First-principles data

Calculations on Ba$_{7}$Ru$_{4}$O$_{15}$Br$_{2}$ in R$\bar{3}$m with DFT (r2SCAN) yield a hyperbolic bandwidth of 0.30 eV and an average interband contribution to Im(ε) in the 800–2500 nm range of 1.7.
With DFT (r2SCAN), we obtain for PtInGa in Pnma a hyperbolic bandwidth of 0.00 eV and an average interband contribution to Im(ε) in the 800–2500 nm range of 24.
With DFT (r2SCAN), we obtain for LaPd2Sn in Pnma a hyperbolic bandwidth of 0.00 eV and an average interband contribution to Im(ε) in the 800–2500 nm range of 30.
With DFT (r2SCAN), we obtain for YRh$_{2}$In in P4/mmm a hyperbolic bandwidth of 0.00 eV and an average interband contribution to Im(ε) in the 800–2500 nm range of 37.
Calculations on Sr$_{2}$Au$_{3}$In$_{4}$Ga in P$\bar{4}$m2 with DFT (r2SCAN) yield a hyperbolic bandwidth of 0.00 eV and an average interband contribution to Im(ε) in the 800–2500 nm range of 32.
Calculations on LaPd2Zn5 in Immm with DFT (r2SCAN) yield a hyperbolic bandwidth of 0.00 eV and an average interband contribution to Im(ε) in the 800–2500 nm range of 54.
With DFT (r2SCAN), we obtain for GdCu2Zn3 in P6/mmm a hyperbolic bandwidth of 0.00 eV and an average interband contribution to Im(ε) in the 800–2500 nm range of 40.
Calculations on Ba$_{2}$AgAu in P2$_{1}$/m with DFT (r2SCAN) yield a hyperbolic bandwidth of 0.00 eV and an average interband contribution to Im(ε) in the 800–2500 nm range of 29.
With DFT (r2SCAN), we obtain for CaMgAu in P$\bar{6}$2m a hyperbolic bandwidth of 0.00 eV and an average interband contribution to Im(ε) in the 800–2500 nm range of 35.
Calculations on YRhGa$_{6}$ in P4/mmm with DFT (r2SCAN) yield a hyperbolic bandwidth of 0.00 eV and an average interband contribution to Im(ε) in the 800–2500 nm range of 38.
Calculations on BaLaTe$_{2}$ in P6$_{3}$/mmc with r²SCAN+rVV10 yield a hyperbolic bandwidth of 0.00 eV and an average interband contribution to Im(ε) in the 800–2500 nm range of 4.4.
With DFT (r2SCAN), we obtain for YPdGa in P$\bar{6}$m2 a hyperbolic bandwidth of 0.00 eV and an average interband contribution to Im(ε) in the 800–2500 nm range of 34.
With DFT (r2SCAN), we obtain for Y2NiZn16 in R3m a hyperbolic bandwidth of 0.00 eV and an average interband contribution to Im(ε) in the 800–2500 nm range of 50.
Calculations on SrMg$_{3}$Au$_{2}$ in P6/mmm with DFT (r2SCAN) yield a hyperbolic bandwidth of 0.00 eV and an average interband contribution to Im(ε) in the 800–2500 nm range of 51.
With DFT (r2SCAN), we obtain for MgRuIn$_{2}$ in Cmcm a hyperbolic bandwidth of 0.00 eV and an average interband contribution to Im(ε) in the 800–2500 nm range of 41.
With DFT (r2SCAN), we obtain for MgNiCu in Imma a hyperbolic bandwidth of 0.00 eV and an average interband contribution to Im(ε) in the 800–2500 nm range of 38.
Calculations on La$_{3}$Ag$_{11}$ in Immm with DFT (r2SCAN) yield a hyperbolic bandwidth of 0.00 eV and an average interband contribution to Im(ε) in the 800–2500 nm range of 43.
Calculations on PtBi$_{2}$Se in R$\bar{3}$m with r²SCAN+rVV10 yield a hyperbolic bandwidth of 0.00 eV and an average interband contribution to Im(ε) in the 800–2500 nm range of 38.
Calculations on SrMg$_{3}$Ir$_{2}$ in P6/mmm with DFT (r2SCAN) yield a hyperbolic bandwidth of 0.00 eV and an average interband contribution to Im(ε) in the 800–2500 nm range of 27.
Calculations on MgIn2Al in I-4m2 with DFT (r2SCAN) yield a hyperbolic bandwidth of 0.00 eV and an average interband contribution to Im(ε) in the 800–2500 nm range of 76.
Calculations on ScMg$_{3}$Zn$_{8}$ in P3m1 with DFT (r2SCAN) yield a hyperbolic bandwidth of 0.00 eV and an average interband contribution to Im(ε) in the 800–2500 nm range of 62.
With DFT (r2SCAN), we obtain for Hf$_{3}$AsP$_{2}$ in P6$_{3}$/mmc a hyperbolic bandwidth of 0.00 eV and an average interband contribution to Im(ε) in the 800–2500 nm range of 42.
With DFT (r2SCAN), we obtain for Pd$_{2}$CuGe in Cmcm a hyperbolic bandwidth of 0.00 eV and an average interband contribution to Im(ε) in the 800–2500 nm range of 27.
Calculations on Hf2Ni2Pd in P4/mbm with DFT (r2SCAN) yield a hyperbolic bandwidth of 0.00 eV and an average interband contribution to Im(ε) in the 800–2500 nm range of 45.
With DFT (r2SCAN), we obtain for Ta$_{4}$Nb$_{3}$W$_{2}$ in C2/m a hyperbolic bandwidth of 0.00 eV and an average interband contribution to Im(ε) in the 800–2500 nm range of 21.
With DFT (r2SCAN), we obtain for FeCoP$_{2}$ in Pmn2$_{1}$ a hyperbolic bandwidth of 0.02 eV and an average interband contribution to Im(ε) in the 800–2500 nm range of 13.
Calculations on Sc$_{2}$CuZn in P4/mmm with DFT (r2SCAN) yield a hyperbolic bandwidth of 0.00 eV and an average interband contribution to Im(ε) in the 800–2500 nm range of 14.
With r²SCAN+rVV10, we obtain for C20H20F6O4PS12 in P-1 a hyperbolic bandwidth of 0.33 eV and an average interband contribution to Im(ε) in the 800–2500 nm range of 0.38.
Calculations on Ti$_{4}$Mo$_{3}$Ni in Pmmm with DFT (r2SCAN) yield a hyperbolic bandwidth of 0.00 eV and an average interband contribution to Im(ε) in the 800–2500 nm range of 54.
With DFT (r2SCAN), we obtain for Hf4SiC2P in P-6m2 a hyperbolic bandwidth of 0.06 eV and an average interband contribution to Im(ε) in the 800–2500 nm range of 26.
With DFT (r2SCAN), we obtain for Pd2Se in C2/c a hyperbolic bandwidth of 0.00 eV and an average interband contribution to Im(ε) in the 800–2500 nm range of 52.
With DFT (r2SCAN), we obtain for Sr$_{2}$Pd$_{3}$GaAl$_{4}$ in P$\bar{4}$m2 a hyperbolic bandwidth of 0.00 eV and an average interband contribution to Im(ε) in the 800–2500 nm range of 38.